Calculations on C22H20B2F8N4 in P-1 with r²SCAN+rVV10 yield a conduction-band density-of-states effective mass of 3.2 m_e, a conduction band effective density of states Nc at 300 K of 1.4e+20 per cm³, a splitting between the lowest and second-lowest conduction bands of 0.10 eV, a hole effective mass mh* of 2.7 m_e, a valence band DOS mass of 5.0 m_e and an effective density of states in the valence band at 300 K of 2.8e+20 per cm³.
Calculations on Ba2ThBe2As4 in C2/m with r²SCAN+rVV10 yield a conduction-band density-of-states effective mass of 0.39 m_e, a conduction band effective density of states Nc at 300 K of 6.2e+18 per cm³, a splitting between the lowest and second-lowest conduction bands of 1.24 eV, a hole effective mass mh* of 0.51 m_e, a valence band DOS mass of 1.3 m_e and an effective density of states in the valence band at 300 K of 3.7e+19 per cm³.
With DFT-r2SCAN, we obtain for LiAgHfSe3 in P2_1/m a conduction-band density-of-states effective mass of 2.5 m_e, a conduction band effective density of states Nc at 300 K of 9.9e+19 per cm³, a splitting between the lowest and second-lowest conduction bands of 0.19 eV, a hole effective mass mh* of 0.68 m_e, a valence band DOS mass of 1.9 m_e and an effective density of states in the valence band at 300 K of 6.8e+19 per cm³.
With DFT-r2SCAN, we obtain for Y2MnS4 in Cmc21 a conduction-band density-of-states effective mass of 0.63 m_e, a conduction band effective density of states Nc at 300 K of 1.2e+19 per cm³, an E(next same-spin CB) − E(lowest CB) of 0.28 eV, a hole effective mass mh* of 3.9 m_e, a valence band DOS mass of 5.0 m_e and an effective density of states in the valence band at 300 K of 2.8e+20 per cm³.